Computed values

DFT-LDA run on TlCdInBr₆, (11-20) film, about 10 Å thick finished: ionisation energy = 6.99 eV
r2SCAN+rVV10 run on (001) C₂₀H₂₈N₈Na₂NiO₆ surface (space group No. 2), terminated by N (out of CN) over a half layer of H, C (out of CN), a half layer of H, C, N (out of CN), a half layer of H, H, C, N, C (out of CN) and H, from the bulk band edges finished: surface ionisation energy = 5.10 eV
r2SCAN meta-GGA run on brizziite (NaSbO₃), (0001)-oriented surface finished: surface ionisation energy = 5.63 eV
r2SCAN+U run on (110) CaMnP₂O₇ surface (space group No. 2), terminated by 2 O over Mn, from the bulk band edges finished: surface ionisation energy = 6.96 eV
r2SCAN meta-GGA run on (0001) SiP₂O₇ surface (space group No. 176), terminated by a half layer of Si over 3 O, from the bulk band edges finished: surface ionisation energy = 10.11 eV
r2SCAN+rVV10 run on BaMnBiF (space group P4/nmm), (100) surface, ending in BaMnBiF over BaMnBiF, from the bulk band edges finished: surface ionisation energy = 3.46 eV
HSE06 hybrid DFT run on ReOF4 (space group C2/c), (20-1) surface, ending in F over OF, from the bulk band edges finished: surface ionisation energy = 8.35 eV
DFT (PBEsol) run on SrTiN2, (100) film, about 10 Å thick finished: ionisation energy = 3.45 eV
HSE06 hybrid DFT run on ScSe₂, sheet finished: ionisation energy = 6.71 eV
TPSS run on (110) Mg₃BN₃ surface (space group No. 123), 4.4 Å film finished: surface ionisation energy = 4.15 eV
DFT-LDA run on (100) GaAl₂PSb₂ surface (space group No. 44), 6.3 Å film finished: surface ionisation energy = 5.33 eV
DFT-LDA run on Ga4AlPSb4 (space group R3m), (11-20) surface, 6.4 Å film finished: surface ionisation energy = 5.01 eV
r2SCAN+U run on (101̄4) FeGaF₆ surface (space group No. 148), terminated by 2 F over FeGaF₂, from the bulk band edges finished: surface ionisation energy = 11.40 eV
r2SCAN meta-GGA run on (112̄0) 6H-SiC surface (space group No. 186), terminated by SiC over SiC, from the bulk band edges finished: surface ionisation energy = 6.12 eV [experiment: SiC (phase not stated): surface ionisation energy = 6.5 eV (approximate value)]
r2SCAN meta-GGA run on (101) Cu₂InAlS₄ surface (space group No. 82), terminated by S over In, S and Al, from the bulk band edges finished: surface ionisation energy = 5.45 eV
DFT (PBEsol) run on (001) KCuS surface (space group No. 62), 15.5 Å film finished: surface ionisation energy = 3.69 eV